{"formula": "Hf3GeB", "sg": "Cmcm", "xc": "DFT-r2SCAN", "average Bader volume of Hf [Å^3]": 15.5, "average Bader volume of Ge [Å^3]": 24.6, "average Bader volume of B [Å^3]": 16.3}
{"formula": "CaIrGa", "sg": "Pnma", "xc": "DFT-r2SCAN", "average Bader volume of Ca [Å^3]": 13.1, "average Bader volume of Ir [Å^3]": 28.2, "average Bader volume of Ga [Å^3]": 16.2}
{"formula": "Sc6Te3Se2S", "sg": "C2/m", "xc": "DFT-r2SCAN", "average Bader volume of Sc [Å^3]": 12.0, "average Bader volume of Te [Å^3]": 36.7, "average Bader volume of Se [Å^3]": 30.2, "average Bader volume of S [Å^3]": 26.3}
{"formula": "CrNb2Se6", "sg": "P-1", "xc": "r2SCAN+rVV10", "average Bader volume of Cr [Å^3]": 10.3, "average Bader volume of Nb [Å^3]": 13.3, "average Bader volume of Se [Å^3]": 27.9}
{"formula": "BaGd2Se4", "sg": "Pnma", "xc": "r2SCAN+rVV10", "average Bader volume of Ba [Å^3]": 26.9, "average Bader volume of Gd [Å^3]": 17.6, "average Bader volume of Se [Å^3]": 35.6}
{"formula": "TaNb6Ir", "sg": "Cmmm", "xc": "DFT-r2SCAN", "average Bader volume of Ta [Å^3]": 18.1, "average Bader volume of Nb [Å^3]": 16.2, "average Bader volume of Ir [Å^3]": 23.3}
{"formula": "Na2GaBSe4", "sg": "I-4", "xc": "DFT-r2SCAN", "average Bader volume of Na [Å^3]": 10.4, "average Bader volume of Ga [Å^3]": 14.7, "average Bader volume of B [Å^3]": 6.9, "average Bader volume of Se [Å^3]": 35.6}
{"formula": "La2NiZn3Ga4", "sg": "P-4m2", "xc": "DFT-r2SCAN", "average Bader volume of La [Å^3]": 22.5, "average Bader volume of Ni [Å^3]": 16.7, "average Bader volume of Zn [Å^3]": 17.2, "average Bader volume of Ga [Å^3]": 19.1}
{"formula": "Zr4CuSb7", "sg": "P4bm", "xc": "DFT-r2SCAN", "average Bader volume of Zr [Å^3]": 15.6, "average Bader volume of Cu [Å^3]": 15.9, "average Bader volume of Sb [Å^3]": 28.3}
{"formula": "Sr2MgReO6", "sg": "C2/m", "xc": "DFT-r2SCAN", "average Bader volume of Sr [Å^3]": 15.8, "average Bader volume of Mg [Å^3]": 4.4, "average Bader volume of Re [Å^3]": 9.0, "average Bader volume of O [Å^3]": 12.9}
{"formula": "Y4Ru2Ag", "sg": "R-3m", "xc": "DFT-r2SCAN", "average Bader volume of Y [Å^3]": 17.3, "average Bader volume of Ru [Å^3]": 34.3, "average Bader volume of Ag [Å^3]": 24.0}
{"formula": "K4Eu2UGe4O16", "sg": "P-1", "xc": "DFT-r2SCAN", "average Bader volume of K [Å^3]": 20.8, "average Bader volume of Eu [Å^3]": 15.4, "average Bader volume of U [Å^3]": 14.7, "average Bader volume of Ge [Å^3]": 8.4, "average Bader volume of O [Å^3]": 17.4}
{"formula": "BaAgZn2", "sg": "Pmmn", "xc": "DFT-r2SCAN", "average Bader volume of Ba [Å^3]": 31.5, "average Bader volume of Ag [Å^3]": 27.4, "average Bader volume of Zn [Å^3]": 21.6}
{"formula": "ordered ScHf0.5Zr0.5", "sg": "Pmm2", "xc": "DFT-r2SCAN", "average Bader volume of Sc [Å^3]": 16.2, "average Bader volume of Hf [Å^3]": 33.3, "average Bader volume of Zr [Å^3]": 29.2}
{"formula": "MnSb4S7", "sg": "C2/m", "xc": "r2SCAN+rVV10", "average Bader volume of Mn [Å^3]": 11.7, "average Bader volume of Sb [Å^3]": 21.1, "average Bader volume of S [Å^3]": 26.7}
{"formula": "ordered CdTe0.5Se0.5", "sg": "P-4m2", "xc": "r2SCAN+rVV10", "average Bader volume of Cd [Å^3]": 23.4, "average Bader volume of Te [Å^3]": 43.4, "average Bader volume of Se [Å^3]": 35.5}
{"formula": "CeScNi2Ge2", "sg": "P-3m1", "xc": "DFT-r2SCAN", "average Bader volume of Ce [Å^3]": 21.4, "average Bader volume of Sc [Å^3]": 10.1, "average Bader volume of Ni [Å^3]": 16.2, "average Bader volume of Ge [Å^3]": 20.9}
{"formula": "Ba2Mg3In", "sg": "R-3m", "xc": "DFT-r2SCAN", "average Bader volume of Ba [Å^3]": 32.4, "average Bader volume of Mg [Å^3]": 27.2, "average Bader volume of In [Å^3]": 50.0}
{"formula": "Fe2Co4GaSi", "sg": "R-3m", "xc": "DFT-r2SCAN", "average Bader volume of Fe [Å^3]": 10.2, "average Bader volume of Co [Å^3]": 11.4, "average Bader volume of Ga [Å^3]": 11.6, "average Bader volume of Si [Å^3]": 11.7}
{"formula": "BaAgF4", "sg": "Cmcm", "xc": "DFT-r2SCAN", "average Bader volume of Ag [Å^3]": 14.3, "average Bader volume of Ba [Å^3]": 26.0, "average Bader volume of F [Å^3]": 15.2}
{"formula": "Ti3Nb2In", "sg": "P4/mmm", "xc": "DFT-r2SCAN", "average Bader volume of Ti [Å^3]": 13.1, "average Bader volume of Nb [Å^3]": 22.6, "average Bader volume of In [Å^3]": 25.3}
{"formula": "NiCu2Zn9", "sg": "P-1", "xc": "DFT-r2SCAN", "average Bader volume of Ni [Å^3]": 13.2, "average Bader volume of Cu [Å^3]": 13.0, "average Bader volume of Zn [Å^3]": 12.9}
{"formula": "Cs2NpV3F12", "sg": "C2/m", "xc": "r2SCAN+U", "average Bader volume of Cs [Å^3]": 37.1, "average Bader volume of Np [Å^3]": 18.9, "average Bader volume of V [Å^3]": 9.4, "average Bader volume of F [Å^3]": 15.0}
{"formula": "Ba2Pt6GaP", "sg": "R-3m", "xc": "DFT-r2SCAN", "average Bader volume of Ba [Å^3]": 25.0, "average Bader volume of Pt [Å^3]": 22.4, "average Bader volume of Ga [Å^3]": 13.3, "average Bader volume of P [Å^3]": 13.2}